TlInS2-III (P63/mmc)
functional: HSE06+D3
volume of the unit cell: 183.6 Å³
number of formula units Z: 2
volume per atom: 22.95 Å³

C2H12GaN2O11P3 (Cc)
functional: r²SCAN+rVV10
unit cell volume (Z = 4): 1117 Å³

Sr2TiSiO6 (P4/mmm)
functional: r2SCAN meta-GGA
cell volume V: 109.0 Å³
number of atoms in the cell: 10

GaAl2N3 (Cmc21)
functional: DFT-LDA
unit cell volume (Z = 4): 256.0 Å³